Calculated properties

FeSeS (space group P2/m) (m/n superlattice, m = 1, n = 1) was studied in GGA-PBEsol, where its mean distance from Se to its 4 nearest neighbours equals 2.333 Å and its mean distance from S to its 4 nearest neighbours equals 2.314 Å.